{"compound": "InPt4", "system": "(100)-cut slab, ~9 Å slab cut parallel to {310} of the cubic parent structure, with Pd occupying the outermost Pt sites", "method": "PBEsol+DMFT", "Sommerfeld constant [mJ/(mol K²)]": 10.985}
{"compound": "Ba3AgGa", "space_group": "C2/m", "method": "r²SCAN", "formation energy relative to the convex hull [meV per atom]": 46, "crystal binding energy relative to isolated atoms [eV/atom]": 2.63, "DOS at EF [per eV per atom]": 0.79, "band-structure Sommerfeld coefficient γ_band [mJ/(mol K²)]": 9.35, "density [g/cc]": 4.48}
{"compound": "Al5ZnLa6", "space_group": "Cmmm", "method": "r²SCAN", "formation energy relative to the convex hull [meV per atom]": 72, "crystal binding energy relative to isolated atoms [eV/atom]": 3.96, "DOS at EF [per eV per atom]": 0.57, "band-structure Sommerfeld coefficient γ_band [mJ/(mol K²)]": 16.1, "density [g/cc]": 5.18}
{"compound": "VTiB3", "space_group": "Cmcm", "method": "r2SCAN, harmonic, at constant volume", "CV(298 K) from r2SCAN harmonic phonons [J/(mol K)]": 76.0}